compound; symmetry; theory; result
barium metasilicate (BaSiO3); Pnma; DFT (r2SCAN); unit cell volume (Z = 4) 321.6 Å³
PdZn3; I4/mmm; N12; "unit cell volume 111.8 Å³; number of formula units Z 2"